When ordered ZnIn0.5Ga1.5 [C2/m, #12] is calculated with DFT (r2SCAN), the electric field gradient Vzz at In is -12.1 ×10²¹ V/m², the (Vxx − Vyy)/Vzz at the In site is 0.61, the absolute value of the nuclear quadrupole coupling constant of indium is 226 MHz and the max. NQR freq. (In) is 36.5 MHz.
When Ti3TaRh [C2/m] is calculated with DFT (r2SCAN), the PDOS(EF) of titanium 3d orbitals per eV per atom of Ti is 1.09, the PDOS(EF) of tantalum 5d orbitals per eV per atom of Ta is 0.83 and the PDOS(EF) of rhodium 4d orbitals per eV per atom of Rh is 0.30.
When AgRbTe3Th [Cmcm, #63] is calculated with r²SCAN+rVV10, the average Bader charge of Rb is 0.80 e, the average Bader charge of Ag is 0.00 e, the average Bader charge of Th is 2.05 e and the average Bader charge of Te is -0.95 e.
We ran DFT (r2SCAN) on AlCoLa [P2_1/c, #14] and found that its average interband dielectric loss factor ε″ over the 800–2500 nm band is 29.
When Hf5P8Sc3 [R-3m, #166] is calculated with MN15-L, the N(E) within ~0.4 eV of EF is 0.320 states/eV per atom.
We ran DFT (r2SCAN) on AsBePSn (20-1) [Cc, #9] (P termination above Sn, from the bulk band edges) and found that its surface ionization energy is 5.32 eV.
We ran hybrid DFT (HSE06) on TaTiSi [Cmcm] and found that its N(E) within ~0.2 eV of EF is 0.555 states/eV per atom.
We ran r²SCAN+rVV10 on Ag2F6Pb [P-1, #2] and found that its silver 4d occupation number per atom is 9.3, its Ag 4d-band center vs. VBM (occupied states) is -2.51 eV, its lead 6s occupation number per atom is 1.9, its Pb 6s-band center vs. VBM (occupied states) is -4.85 eV, its lead 6p occupation number per atom is 0.6 and its Pb 6p-band center vs. VBM (occupied states) is -3.91 eV.
We ran DFT (r2SCAN) on CaPdPtGe2 [P4/nmm] and found that its ε″ (interband, 0.5 eV) is 42, its ε″ (interband, 0.75 eV) is 62, its ε″ (interband, 1 eV) is 43, its ε″ (interband, 1.25 eV) is 30, its ε″ (interband, 1.5 eV) is 24 and its ε″ (interband, 2 eV) is 12.
When defect chalcopyrite zinc thiogallate is calculated with an optimally tuned hybrid (PBE-based), the tuned SR EXX fraction is 29.2 % and the spread Ω of the Wannier function used in the optimal tuning is 2.03 Å².
We ran DFT (r2SCAN) on La6Mg23Te [Fm-3m, #225] and found that its average Bader charge of La is 1.05 e, its average Bader charge of Mg is -0.21 e and its average Bader charge of Te is -1.49 e.
When F on S's site in Zn4(P2S6)3 [C2/m] (site 8j at 0.08 0.35 0.34, in the growth that favours it most) is calculated with r²SCAN+rVV10 with HSE06 band edges, the formation energy (EF = Eg/2) is 1.37 eV.